First-principles data

formula; space group; system; theory; result
MgScPtAu; F-43m; (110) surface, film thickness 4.6 Å; DFT (PBEsol); E_vac − E_F 3.80 eV
TeO3; R-3c; electrons; PBEsol on HSE06 bands; "transport effective mass along the a axis at 300 K 0.60 m_e; c-axis conductivity mass at 300 K 0.43 m_e"